First-principles data

formula	symmetry	functional	RI (long-wavelength limit)	electronic dielectric constant	index of refraction at 589 nm	optical birefringence (λ → ∞)	birefringence value (Δn) at λ = 589 nm	Abbe's number
orthorhombic Rb₂MnTe₂	Ibam, No. 72	r²SCAN+rVV10 shifted to the HSE06 gap	2.13	4.55	2.28	0.115	0.160	9.1
trigonal Ba₇AgGa₅Se₁₅	P31c, No. 159	r²SCAN+rVV10 shifted to the HSE06 gap	2.42	5.84	2.57	0.025	0.026	12
CaMo2O7	P21	r²SCAN shifted to the HSE06 gap	1.82	3.31	1.86	0.040	0.041	28
orthorhombic Ba₃SiS₅	Pnma, No. 62	r²SCAN+rVV10 shifted to the HSE06 gap	2.20	4.85	2.29	0.032	0.034	20